Crystal & Theory & Remark & Result & observed \\
\hline
PrSF(001) grown on BaCu$_2$O$_2$(001) & r2SCAN+rVV10 with HSE06 band edges & 4f levels left out & band offset VBM(PrSF) − VBM(BaCu$_2$O$_2$) -0.06 eV; band offset CBM(PrSF) − CBM(BaCu$_2$O$_2$) -0.56 eV & - \\
gallium phosphide (110) grown on AlInP$_2$(100) [zincblende (110)] & r2SCAN+rVV10 with HSE06 band edges & not checked against measurements & band offset VBM(GaP) − VBM(AlInP$_2$) 0.15 eV; band offset CBM(GaP) − CBM(AlInP$_2$) 0.17 eV & - \\
praseodymium scandate (001) grown on rubidium oxide (110) & r2SCAN+rVV10 with HSE06 band edges & 4f levels left out & band offset VBM(PrScO$_3$) − VBM(Rb$_2$O) -1.18 eV; band offset CBM(PrScO$_3$) − CBM(Rb$_2$O) 2.14 eV & - \\
cubic lanthanum aluminate (110) grown on thallium chloride (110) & r2SCAN+rVV10 with HSE06 band edges & - & band offset VBM(LaAlO$_3$) − VBM(TlCl) -0.73 eV; band offset CBM(LaAlO$_3$) − CBM(TlCl) 1.87 eV & - \\
beryllium telluride (110) grown on bismuth ferrite (11$\bar{2}$0) & r2SCAN+rVV10 with HSE06 band edges & - & band offset VBM(BeTe) − VBM(BiFeO$_3$) 2.33 eV; band offset CBM(BeTe) − CBM(BiFeO$_3$) 1.34 eV & - \\
lanthanum fluoride selenide (10$\bar{1}$4) grown on germanium(100), lattice match 4 & r2SCAN+rVV10 with HSE06 band edges & - & band offset VBM(LaSeF) − VBM(Ge) -2.28 eV; band offset CBM(LaSeF) − CBM(Ge) -0.507 eV & - \\
potassium magnesium fluoride (110) grown on calcium fluoride (110), lattice match 2 & r2SCAN+rVV10 with HSE06 band edges & - & band offset VBM(KMgF$_3$) − VBM(CaF$_2$) -0.103 eV; band offset CBM(KMgF$_3$) − CBM(CaF$_2$) 0.202 eV & - \\
boron phosphide (110) grown on lanthanum rhodate (100) & r2SCAN+rVV10 with HSE06 band edges & - & band offset VBM(BP) − VBM(LaRhO$_3$) 1.44 eV; band offset CBM(BP) − CBM(LaRhO$_3$) 1.24 eV & - \\
sodium bromide (100) grown on tungsten diselenide (0001) & r2SCAN+rVV10 with HSE06 band edges & - & band offset VBM(NaBr) − VBM(WSe$_2$) -1.76 eV; band offset CBM(NaBr) − CBM(WSe$_2$) 2.16 eV & - \\
t-ZrO$_2$(100) grown on InGaSb$_2$(100) [zincblende (110)] & r2SCAN+rVV10 with HSE06 band edges & - & band offset VBM(ZrO$_2$) − VBM(InGaSb$_2$) -3.84 eV; band offset CBM(ZrO$_2$) − CBM(InGaSb$_2$) 1.74 eV & - \\
hexagonal cadmium sulfide (10$\bar{1}$0) grown on digallium pentatelluride (100) & r2SCAN+rVV10 with HSE06 band edges & - & band offset VBM(CdS) − VBM(Ga$_2$Te$_5$) -0.41 eV; band offset CBM(CdS) − CBM(Ga$_2$Te$_5$) 0.28 eV & - \\
KPrO$_2$(10$\bar{1}$4) grown on strontium telluride (100) & r2SCAN+rVV10 with HSE06 band edges & 4f levels left out & band offset VBM(KPrO$_2$) − VBM(SrTe) -1.56 eV; band offset CBM(KPrO$_2$) − CBM(SrTe) 1.26 eV & - \\
yttrium nitride (100) grown on barium magnesium niobate (11$\bar{2}$0) & r2SCAN+rVV10 with HSE06 band edges & - & band offset VBM(YN) − VBM(Ba$_3$MgNb$_2$O$_9$) 3.23 eV; band offset CBM(YN) − CBM(Ba$_3$MgNb$_2$O$_9$) 0.04 eV & - \\
germanium(100) grown on tetragonal germanium dioxide (100) & r2SCAN+rVV10 with HSE06 band edges & - & band offset VBM(Ge) − VBM(GeO$_2$) 3.32 eV; band offset CBM(Ge) − CBM(GeO$_2$) 0.24 eV & the interface of Ge with GeO2: valence band offset = 3.8 eV (Ge's edge is the higher), conduction band offset = 0.6 eV (GeO2's edge is the higher) \\
F-43m GaP(110) on F-43m SiGe(110), fit 2 & r2SCAN+rVV10 & this method missed its lab check & band offset VBM(GaP) − VBM(SiGe) -0.76 eV; band offset CBM(GaP) − CBM(SiGe) 0.34 eV & - \\
Bi$_2$Al$_4$O$_9$(010) grown on SrMg$_2$Sb$_2$(10$\bar{1}$1) & r2SCAN+rVV10 with HSE06 band edges & - & band offset VBM(Bi$_2$Al$_4$O$_9$) − VBM(SrMg$_2$Sb$_2$) -3.49 eV; band offset CBM(Bi$_2$Al$_4$O$_9$) − CBM(SrMg$_2$Sb$_2$) -0.92 eV & - \\